Within r2SCAN+rVV10, La₃GaO₆ (Cmc2₁) is found to have a unit-cell volume (Z = 4) of 626.0 Å³.
Within DFT (r2SCAN), Ti5Te8 (C2/m) is found to have a unit cell volume of 683.5 Å³, a number of formula units Z of 2 and a volume per atom of 26.29 Å³.
Within DFT (LDA), BP (P6₃/mmc) is found to have a volume of the unit cell of 61.71 Å³ and a number of formula units Z of 2.
Within DFT (r2SCAN), La₄CuAlAs₂F₂ (P6₃/mmc) is found to have a unit cell volume of 479.8 Å³ and a number of formula units Z of 2.
InAl₂P₃ (P3m1) was studied in DFT-PBEsol, where its unit cell volume (Z = 1) equals 132.1 Å³.
Within DFT (r2SCAN), Ba₂AgCu (P4/mmm) is found to have a unit cell volume (4 atoms) of 128.1 Å³.
Zr₂GeSiO₈ (I-4) was studied in DFT-PBEsol, where its cell volume equals 242.4 Å³ and its number of formula units Z equals 2.
ZrNb₃ (P2/m) was studied in DFT-PBE, where its conventional cell volume equals 76.65 Å³ and its number of formula units Z equals 1.